First-principles data

Q: What does DFT-r2SCAN give for ordered Mg1.5Hg0.5Au in #123?
A: The shear modulus G is 31 GPa and the Young modulus is 81 GPa.

Task: estimate the DFT (LDA) result for Cd3PbS4 in #6.
Answer: computed minimum direct band gap 1.692 eV

Q: What does r²SCAN+rVV10 give for rhombohedral graphite (C)?
A: The pressure derivative of the highest mode frequency is 6.7 cm-1/GPa, the Gruneisen parameter of the highest phonon mode is 0.16, the lowest mode Grüneisen parameter γ_i, excluding modes below 50 cm-1 is -0.05 and the bulk modulus is 38 GPa.
Measurements on C (diamond, Fd-3m) find a bulk modulus of 442 GPa.

Q: What does r²SCAN+rVV10 give for a (001)-oriented CoCrSe2 surface in #25 (terminated by Se over CoCr)?
A: The averaged surface energy E_surf is 0.18 J/m^2, the cleavage energy is 22.2 meV/Å^2 and the average tensile surface stress (τ_11 + τ_22)/2 is 0.1 N/m.

Task: estimate the r²SCAN+rVV10 result for PtPS4 in P-1.
Answer: DOS(E_F) 0.60 per eV per atom

Q: What does DFT-r2SCAN give for RbK6NaO in P1?
A: The Rb-site V_zz is -0.89 ×10²¹ V/m², the Rb-site field-gradient asymmetry parameter is 0.42, the magnitude of e²qQ/h at the Rb site is 2.89 MHz, the highest Rb NQR frequency is 1.48 MHz, the Na-site V_zz is 0.01 ×10²¹ V/m² and the O-site V_zz is -0.08 ×10²¹ V/m².

Q: What does DFT-r2SCAN give for BCsS4U in #11?
A: The electron DOS mass m_de is 3.6 m0, the effective conduction band density of states (300 K) is 1.7e+20 per cm³, the CB1–CB2 separation within the CBM spin channel is 0.06 eV, the E_CBM(opposite spin) − E_CBM is 0.85 eV, the hole eff. mass is 11 m0 and the m_h* (DOS) is 12 m0.

Task: estimate the r²SCAN+rVV10 with HSE06 band edges result for a Bi2O2Se (103)/Sr2Nb2O7 (010) stack.
Answer: VBO (Bi2O2Se − Sr2Nb2O7) 2.42 eV

Q: What does r²SCAN+rVV10 with HSE06 band edges give for a Ga vacancy (V_Ga) in CuGaSeTe in #9 (under the most favorable growth conditions for the defect) (remark: further charges may be stable)?
A: The ΔH_f (E_F = E_VBM + E_g/2) is 1.22 eV.

Q: What does DFT-r2SCAN give for Zr7In3 in C2/m?
A: The B_0 is 98 GPa.

Q: What does DFT-r2SCAN give for CoAl4 in Cmmm?
A: The bare Drude plasma energy is 4.72 eV, the minimum Drude plasma frequency over polarization directions is 3.73 eV, the ħω of the lowest plasmon is 17.10 eV, the plasmonic figure of merit −ε′/ε″ at 633 nm is 0.05, the solar absorptance at zero transmittance is 41 % and the T_vis of a 10 nm film is 16 %.

Task: estimate the r²SCAN+rVV10 result for Cl6CsNb in #15.
Answer: ⟨V_Bader⟩(Cs) 35.6 Å^3, ⟨V_Bader⟩(Nb) 10.7 Å^3 and ⟨V_Bader⟩(Cl) 29.7 Å^3

Task: estimate the DFT-PBEsol result for a slab cut parallel to the (100) plane of Al2OY4 (≈11-Å-thick layer with the outermost Y substituted by Sc, indices in the ordered crystal's lattice basis).
Answer: work function 3.13 eV

Task: estimate the DFT-r2SCAN result for NaNb2O8P in #19.
Answer: energy above the convex hull 0.0 meV atom⁻¹, cohesive energy 6.07 eV atom⁻¹ and crystal density 3.76 g/cm3

Q: What does DFT-r2SCAN give for Ag3CaLa2 in #123 (remark: metallic, and in good metals electrons carry most of the heat)?
A: The bulk/shear modulus ratio is 2.60, the speed of sound (longitudinal) is 3.28 km s⁻¹, the transverse speed of sound is 1.65 km s⁻¹, the average sound velocity is 1.85 km s⁻¹, the Debye temp. is 184 K and the minimum lattice thermal conductivity is 0.41 W m⁻¹ K⁻¹.

Q: What does r²SCAN+rVV10 give for C13H9AgN4O3 in #9?
A: The elastic stiffness C11 is 41.6 GPa, the elastic stiffness C12 is 10.8 GPa, the elastic stiffness C13 is 20.4 GPa, the elastic stiffness C22 is 35.9 GPa, the elastic stiffness C23 is 6.7 GPa and the elastic stiffness C33 is 23.4 GPa.

Q: What does DFT-r2SCAN give for CEuO3 in #62?
A: The crystal density is 5.50 g/cm3, the energy relative to competing phases is -33 meV atom⁻¹ and the cohesive energy is 6.04 eV atom⁻¹.

Task: estimate the r²SCAN+rVV10 result for Au2Ga2In in #194 (face: (0 0 1)).
Answer: (001) surface energy (lowest-energy termination) 0.98 J/m^2

Task: estimate the r²SCAN+rVV10 result for La4SnPS2 in P2/m.
Answer: elastic stiffness C11 115 GPa, elastic stiffness C12 39.1 GPa, elastic stiffness C13 50.2 GPa, elastic stiffness C22 116 GPa, elastic stiffness C23 54.9 GPa and elastic stiffness C33 108 GPa

Q: What does r²SCAN+rVV10 give for Rb2KTlI4 in P2/m?
A: The K-site V_zz is 0.23 ×10²¹ V/m², the K-site field-gradient asymmetry parameter is 0.09, the magnitude of e²qQ/h at the K site is 0.338 MHz, the highest K NQR frequency is 0.169 MHz, the Tl-site V_zz is 1.01 ×10²¹ V/m² and the Tl-site field-gradient asymmetry parameter is 0.29.

Task: estimate the DFT-r2SCAN result for CaGa4O7 in #31 (remark: signs depend on the cell's orientation).
Answer: r23 (ionic) -4.97 pm/V, r13 (ionic) 2.05 pm/V, r33 (ionic) -1.06 pm/V, r51 (ionic) 0.61 pm/V and r42 (ionic) -0.37 pm/V

Task: estimate the DFT-r2SCAN result for LaCu8Al4 in I4/mmm.
Answer: enthalpy of formation -0.21 eV atom⁻¹

Task: estimate the PET-MAD-S 1.6 (machine-learned potential) result for HgPdY in #189.
Answer: volume per atom 21.4 Å³ per atom

Q: What does DFT-r2SCAN give for D019 Ni3Zr in #194?
A: The real part of the dielectric function at 633 nm is 5.9 and the imaginary permittivity ε″ at 633 nm is 33.